Computed values

PET-OMat-S (machine-learned potential) gives tetragonal Tl₄CdHgSi₂S₈ (P-42m) a cell volume V (16 atoms) of 413.4 Å³.
r²SCAN predicts that Ti3RhH4 (P4/mmm) has a cell volume V of 71.92 Å³ and a number of atoms in the cell of 8.
r²SCAN predicts that wurtzite LaN has a cell volume V of 87.33 Å³, a number of atoms in the cell of 4 and a volume per atom of 21.83 Å³.
r²SCAN gives orthorhombic Th₃In₅ (Cmcm) a cell volume V of 888.6 Å³ and a number of formula units Z of 4.
LDA gives tetragonal UNi₂P₂ (I4/mmm) a cell volume V of 132.5 Å³ and a number of atoms in the cell of 10.
PBEsol predicts that cubic Ca₃Rh₄Ga₄ (I-43m) has a cell volume V of 431.6 Å³, a number of atoms in the cell of 22 and a volume per atom of 19.62 Å³.
PBEsol predicts that rhombohedral ordered Cd₀.₅Hg₀.₅S (R3m) has a cell volume V (hexagonal axes) of 603.4 Å³ and a number of atoms in the cell of 24.
AM05 gives TaNbZnNi (P4mm) a cell volume V of 58.56 Å³ and a number of atoms in the cell of 4.
r²SCAN gives KAlTe2 (I4/mcm) a cell volume V (16 atoms) of 523.8 Å³ and a volume per atom of 32.74 Å³.
BLYP predicts that monoclinic Li₂In₂SiS₆ (Cc) has a cell volume V of 1079 Å³ and a number of formula units Z of 4.
r²SCAN gives monoclinic U₃P₃S (Cc) a cell volume V (28 atoms) of 583.2 Å³.
r2SCAN+rVV10 predicts that Li2CaSiO4 (Pmn21) has a cell volume V of 168.8 Å³ and a number of formula units Z of 2.